DFT results

With r2SCAN+rVV10, we obtain for Cs2MgSe6U2 (space group C2/m) an occupied Se 4p band centre relative to E_F of -2.75 eV.